## La₅Nb₂O₁₂ (#12)
DFT-HSE06 results
unit-cell volume (38 atoms): 587.5 Å³

## B2 RuGa (#221)
DFT-PBEsol results
unit-cell volume (2 atoms): 26.72 Å³
volume per atom: 13.36 Å³

## Sc₃Si₅ (#189)
DFT-r2SCAN results
unit-cell volume: 133.5 Å³
number of formula units Z: 1

## Rb2NaAgTiS4 (C222)
DFT (LDA) results
unit-cell volume (18 atoms): 465.1 Å³

## Na₂TbAu₂Te₄ (#12)
DFT-r2SCAN results
unit-cell volume: 535.3 Å³
number of atoms in the cell: 18

## InGa₄AlP₆ (#156)
GFN1-xTB (tight binding) results
unit-cell volume (12 atoms): 272.6 Å³

## GdBiO3 (P21/m)
DFT-r2SCAN results
unit-cell volume (20 atoms): 320.8 Å³
volume per atom: 16.04 Å³

## CaCoAuGe₂ (#22)
DFT-PBEsol results
unit-cell volume: 356.9 Å³
number of atoms in the cell: 20
volume per atom: 17.84 Å³

## CsInSb₂As₂ (#5)
r²SCAN+rVV10 results
unit-cell volume: 426.5 Å³
number of atoms in the cell: 12

## ordered Cs₀.₅K₀.₅AuTe (#164)
r²SCAN+rVV10 results
unit-cell volume: 197.8 Å³
number of atoms in the cell: 6

## aluminium sulfide (#160)
vdW-DF3-opt2 results
unit-cell volume (hexagonal axes, Z = 3): 291.0 Å³

## PdGaO₂ (#166)
SevenNet-0 (machine-learned potential) results
unit-cell volume (hexagonal axes): 140.4 Å³
number of atoms in the cell: 12